DFT results

[r2SCAN] tetragonal MgZr₂Nb intermetallic in No. 123 (remark: metallic, and in good metals electrons carry most of the heat): Pugh's ductility index (B/G) = 2.46, longitudinal sound velocity = 4.56 km/s, transverse sound velocity = 2.34 km/s, average speed of sound = 2.62 km/s, Debye characteristic temperature = 281 K, minimal lattice thermal conductivity (k_min) = 0.67 W m⁻¹ K⁻¹